Simulation summary

## TlAgO2 in R-3m
DFT-r2SCAN results
relative energy of the chalcopyrite form: 156 meV per atom